CrMnTe2 in P-3m1
functional: GGA-PBEsol
cell volume: 83.87 Å³
number of formula units Z: 1

LuSiNO2 in Imma
functional: r²SCAN
cell volume: 187.2 Å³
number of formula units Z: 4
volume per atom: 9.360 Å³

SnSi<sub>2</sub>O<sub>6</sub> in C222, orthorhombic
functional: PET-OMAD-S (machine-learned potential)
cell volume (Z = 2): 291.9 Å³

In<sub>4</sub>GaP<sub>3</sub>As<sub>2</sub> in Cm, monoclinic
functional: PET-MAD-S 1.6 (machine-learned potential)
cell volume: 512.6 Å³
number of formula units Z: 2
volume per atom: 25.63 Å³

CaFAt in P4/nmm
functional: rVV10
cell volume (Z = 2): 154.9 Å³

AuCAs in P2/m
functional: r²SCAN+rVV10
cell volume (Z = 24): 1175 Å³
volume per atom: 16.32 Å³

Ba<sub>3</sub>Sc<sub>2</sub>Bi<sub>4</sub> in C2/m, monoclinic
functional: GGA-PBEsol
cell volume (Z = 2): 675.2 Å³
volume per atom: 37.51 Å³

CdZn<sub>2</sub>O<sub>3</sub> in Cm, monoclinic
functional: GGA-PBE
cell volume (Z = 4): 332.4 Å³
volume per atom: 13.85 Å³

CuAl<sub>8</sub> in I4/mmm, tetragonal
functional: LDA+SOC
cell volume: 271.9 Å³
number of atoms in the cell: 18

Hg<sub>5</sub>Se<sub>4</sub>Te in I-4m2, tetragonal
functional: Stillinger-Weber (force field)
cell volume: 584.0 Å³
number of formula units Z: 2

IrPt4 in I4/m
functional: r²SCAN
cell volume: 150.6 Å³
number of formula units Z: 2
volume per atom: 15.06 Å³

Li<sub>2</sub>SrGeSe<sub>2</sub>S<sub>2</sub> in Fmm2, orthorhombic
functional: r²SCAN+SOC
cell volume: 722.8 Å³
number of formula units Z: 4

ScNi2Ge3 in I4/mmm
functional: r²SCAN
cell volume: 371.5 Å³
number of formula units Z: 4

MgMnFeCl6 in Pnn2
functional: r²SCAN+U
cell volume: 393.5 Å³
number of formula units Z: 2
volume per atom: 21.86 Å³

Au<sub>2</sub>Ag<sub>3</sub>Pd<sub>3</sub>In<sub>2</sub> in Pm, monoclinic
functional: GGA-PBEsol
cell volume (Z = 1): 169.9 Å³
volume per atom: 16.99 Å³

CuVO<sub>2</sub> in C2/m, monoclinic
functional: r²SCAN
cell volume (8 atoms): 87.60 Å³
volume per atom: 10.95 Å³

CaNi4As2 in P42/mnm
functional: r²SCAN
cell volume: 195.2 Å³
number of formula units Z: 2

Sc<sub>2</sub>InYN<sub>4</sub> in P4/mmm, tetragonal
functional: SevenNet-0 (machine-learned potential)
cell volume (8 atoms): 102.4 Å³

GaAl<sub>3</sub>N<sub>3</sub>Sb in P3m1, trigonal
functional: rev-vdW-DF2
cell volume: 116.8 Å³
number of atoms in the cell: 8

Cs3Cu8Se6 in C2/m
functional: PET-OMat-S (machine-learned potential)
cell volume: 778.0 Å³
number of atoms in the cell: 34

BaFe2GeSe6 in P4212
functional: r²SCAN+rVV10
cell volume: 2308 Å³
number of atoms in the cell: 80

InSc<sub>3</sub>N<sub>4</sub> in Pmm2, orthorhombic
functional: GGA-PBE
cell volume: 111.4 Å³
number of formula units Z: 1

RbAuF<sub>6</sub> in R-3m, rhombohedral
functional: r²SCAN
cell volume (hexagonal axes): 390.6 Å³
number of formula units Z: 3
volume per atom: 16.28 Å³

Pd<sub>4</sub>Se<sub>3</sub>S<sub>5</sub> in P3m1, trigonal
functional: r²SCAN+D3(BJ)
cell volume: 218.4 Å³
number of formula units Z: 1